Task: estimate the r2SCAN result for AlVAsO (#129).
Answer: magnetization M 0.00 μ_B/atom

Q: What does r2SCAN give for AlCu₁₇P₉ (#25)?
A: The magnetization M is 0.00 μ_B/atom.

Q: What does r2SCAN+rVV10 give for Al₂In₃F₉ (#176)?
A: The magnetization M is 0.00 μ_B/atom.

Task: estimate the WC result for Cu3Au-type Pd₃Mn.
Answer: magnetization M 1.13 μ_B/atom